DFT (PBE) predicts that Sc3OsC4 [Immm] has a volume of the conventional unit cell of 185.9 Å³ and a number of formula units Z of 2.
r2SCAN meta-GGA predicts that nickel monogermanide [P213] has a unit-cell volume (Z = 4) of 101.9 Å³ and a volume per atom of 12.74 Å³.
PET-OMat-S (machine-learned potential) gives Fe12NiPd3 [Pm-3m] a unit cell volume (16 atoms) of 201.1 Å³.
HISS gives Ga4BSb5 [I-4] a cell volume (Z = 2) of 515.7 Å³ and a volume per atom of 25.78 Å³.